Simulation summary

r²SCAN run on Ca2Ga3Al5 (space group Ibam) finished: enthalpy of formation = -0.3 eV per atom
rMS-RPBEl run on Rb2Ag2HfSe4 (space group C222) finished: theoretical band gap = 1.9 eV
r²SCAN run on Mo12P7 (space group P-6) finished: average Bader charge of Mo = 0.60 e, average Bader charge of P = -1.04 e
r2SCAN+rVV10 run on BaSc2Sb2 (space group I4/mmm) finished: electronic density of states N(EF) with SO coupling = 0.53 per eV per atom
r²SCAN run on Sr2Pd3AuGa4 (space group P-4m2) finished: Sr 4d PDOS at EF (states/eV/Sr atom) = 0.48, Pd 4d PDOS at EF (states/eV/Pd atom) = 0.22, Au 5d PDOS at EF (states/eV/Au atom) = 0.12, Ga 4s PDOS at EF (states/eV/Ga atom) = 0.067, Ga 4p PDOS at EF (states/eV/Ga atom) = 0.59
r²SCAN run on Sc2MgHf2 (space group R-3m) finished: volume per atom = 23 Å³ per atom
PBEsol run on GaAl2N3 (space group I-4m2), at a pressure of 6 GPa finished: lowest optical phonon frequency at Γ (imaginary shown as negative) = 211.2 cm^-1, lattice thermal conductivity (κxx + κyy + κzz)/3 at 300 K = 138.6 W/m·K, lattice contribution to the thermal conductivity normal to the c axis at 300 K = 165.8 W/m·K, orientation-averaged phonon thermal conductivity at 300 K for isotopically pure material = 145.9 W/m·K
r²SCAN run on Hf3NiRu2 (space group P4/mmm) finished: Fermi-level density of states = 0.40 per eV per atom
r²SCAN run on CeCoC2 (space group Cc) finished: Ce 5d PDOS at EF (states/eV/Ce atom) = 0.29, Ce 4f PDOS at EF (states/eV/Ce atom) = 1.73, Co 3d PDOS at EF (states/eV/Co atom) = 0.37, C 2p PDOS at EF (states/eV/C atom) = 0.077
r²SCAN run on (012) Zr3Zn11 surface (space group Immm) finished: workfunction = 4.2 eV
r²SCAN run on Pd6Pt2Sb (space group Immm) finished: Pd 4d PDOS at EF (states/eV/Pd atom) = 0.90, Pt 5d PDOS at EF (states/eV/Pt atom) = 1.38, Sb 5s PDOS at EF (states/eV/Sb atom) = 0.099, Sb 5p PDOS at EF (states/eV/Sb atom) = 0.23
r²SCAN run on Mn6Ge2CN (space group P-4m2) (remark: metallic, and in good metals electrons carry most of the heat) finished: B/G = 1.65, longitudinal wave velocity = 5.41 km/s, transverse sound velocity = 3.13 km/s, Debye-averaged speed of sound = 3.48 km/s, Debye temp. = 442 K, lower limit of lattice thermal conductivity = 1.2 W/m·K
r²SCAN run on ScHS (space group I4_1md) finished: EPC constant λ at a p-type doping level of 0.1 holes/atom (r2SCAN) = 0.85, r2SCAN logarithmically averaged phonon energy ħω_log at a doping of 0.1 holes per atom = 34.6 meV, r2SCAN-based critical temperature for superconductivity in anisotropic theory under p-type doping of 0.1 holes per atom = 20.9 K, r2SCAN superconducting transition temperature at a doping of 0.1 holes per atom = 19.8 K
r²SCAN run on SrCuF6 (space group P-1) finished: elastic modulus c24 = 10.9 GPa, elastic modulus c25 = -5.0 GPa, elastic modulus c26 = -4.7 GPa, elastic modulus c34 = 17.5 GPa, elastic modulus c35 = -12.0 GPa, elastic modulus c36 = -1.7 GPa
r2SCAN+rVV10 with HSE06 band edges run on CuGa3As2Te2 (space group P-4m2), As vacancy defect, growth conditions most conducive to defect formation finished: formation energy at the VBM for charge state -3 = 4.03 eV
r2SCAN+rVV10 run on (10-1) SO3 surface (space group P2_1/c), outermost layer 2 O, subsurface S finished: filled surface-state level above Ev = 0.90 eV, energy of the lowest unoccupied surface state below the CBM = 0.46 eV, azimuthally averaged tensile surface stress = 0.1 N/m
r2SCAN shifted to the HSE06 gap run on TlThF5 (space group P21/c) finished: index of refraction at 589 nm for light polarized 18° from the c-axis = 1.74, refractive index n at 46° from [100] (λ = 589 nm) = 1.74, refractive index nb at 589 nm = 1.75
r²SCAN run on BiZnF5 (space group C2/c) finished: per-atom electron population of the occupied F(2p) states = 5.7, fluorine 2p band centre (filled states only, valence band top at zero) = -3.04 eV
PBEsol + spin-orbit coupling run on Ca2Ir2Cu (space group Immm) finished: unscreened plasma frequency = 4.1 eV, rms Fermi velocity √⟨v_F²⟩ = 0.55 ×10⁶ m/s, ħω_ln = 12 meV, Allen–Dynes root-mean-square phonon frequency ω2 = 14 meV, Eliashberg function moment 2∫ω α²F(ω) dω = 55 meV², phonon energy at which the cumulative electron-phonon coupling λ(ω) reaches half its total = 12 meV
r²SCAN run on Y3TeSe3 (space group I4132) finished: smallest principal plasma frequency ħω_p = 2.43 eV, Ep,mid/Ep,max of the three principal plasma energies = 1, total solar absorptance of a smooth, flat surface = 72 %, visible light transmittance of a film 10 nm thick = 84 %, −ε′/ε″ (633 nm) = 0.00, spectral reflectance at 633 nm = 16 %
r²SCAN run on NbVPd6 (space group P4/mmm) finished: net spin moment = 0.0 Bohr magnetons per atom
PBEsol run on β-Si3N4, [0001] axis strained uniaxially by -1.6% finished: static dielectric constant κ = 8 [expt.: unstrained Si3N4 (β, P63/m): static permittivity 7.9 (ceramic, 298 K)]
r²SCAN run on BaLaBiO4 (space group Imma) (remark: has imaginary modes) finished: most negative vibrational frequency of the lattice = -180 cm^-1, upper limit of the phonon spectrum = 495 cm^-1
r2SCAN+U run on Ni0.25Mg1.75V2O7 (space group P21/c), random alloy finished: volume per atom = 12 Å³ per atom
r²SCAN run on Ca3AlN (space group Pm-3m) finished: plasma frequency ωp = 3.72 eV, Fermi velocity vF (rms) = 4.54 ×10⁵ m/s, bulk resistivity × electron mean free path = 16.5 ×10⁻¹⁶ Ω m²
r²SCAN run on Sc5Co2As (space group I4/mcm) finished: Vzz at the Co nucleus = 2.30 ×10²¹ V/m², asymmetry parameter of the electric field gradient at Co = 0.85, Co quadrupolar coupling constant CQ (absolute value) = 23.3 MHz, maximum cobalt nuclear quadrupole resonance (NQR) frequency = 4.61 MHz, Vzz at the As nucleus = 5.94 ×10²¹ V/m², asymmetry parameter of the electric field gradient at As = 0.00
r²SCAN run on KPdF6 (space group R-3m) finished: ε″ (interband, 0.5 eV) = 0.41, ε″ (interband, 0.75 eV) = 0.21, ε″ (interband, 1 eV) = 1.2, ε″ (interband, 1.25 eV) = 2.1, ε″ (interband, 1.5 eV) = 1.6, ε″ (interband, 2 eV) = 1.3
r2SCAN+DMFT at 600 K with U = 6.5 eV, paramagnetic run on MnFe4N5 (space group Imm2), u: 6.5, double counting: following, bands: r2scan, kelvin: 600 finished: Eg (DMFT, paramagnetic) = 0.0 eV
r2SCAN+rVV10 run on Nb2Te3 (space group C2/m), 300 K finished: upper cut-off frequency enclosing 50% of the integrated spectral thermal conductivity κ(ω) = 39 cm^-1, upper cut-off frequency enclosing 90% of the integrated spectral thermal conductivity κ(ω) = 99 cm^-1
r²SCAN run on Sr2Ni16Ga (space group R3m) finished: Sr 4d PDOS at EF (states/eV/Sr atom) = 0.21, Ni 3d PDOS at EF (states/eV/Ni atom) = 1.05, Ga 4s PDOS at EF (states/eV/Ga atom) = 0.13, Ga 4p PDOS at EF (states/eV/Ga atom) = 0.21
r²SCAN run on Co5GaC2 (space group Immm) (remark: doubtful: it relaxed to a cell whose proportions differ from the given one's by over 8%) finished: volume per atom = 10 Å³ per atom
a learned potential, on a structure that the potential relaxed and DFT didn't run on Lu2Co3NiTl2 (space group Pmm2) finished: volume after relaxation with a machine-learning interatomic potential instead of DFT = 17.31 Å³ per atom, E_f (MLIP energy and geometry, not DFT-relaxed) = -0.241 eV per atom, MLIP energy above competing phases (MLIP-relaxed structure, no DFT relaxation) = 48 meV/atom